Calculated properties

The P 2p3/2 level in tetragonal Al3CuP2Se2 (P-4m2, #115) was studied in HSE06, where its E_B measured from E_VBM equals 128.12 eV.